formula; symmetry; theory; result
Mg2Zn2SeTe3; P-4m2; r²SCAN; "volume of the unit cell 235.6 Å³; number of formula units Z 1"
In5Cu2Hf4; No. 10; r²SCAN; "volume of the unit cell 220.8 Å³; number of atoms in the cell 11"
TaMnBaO5; No. 2; r2SCAN+U; "volume of the unit cell 648.5 Å³; number of atoms in the cell 48"
WSTe; R3m; r2SCAN+rVV10; "volume of the unit cell (hexagonal axes) 391.3 Å³; number of atoms in the cell 18; volume per atom 21.74 Å³"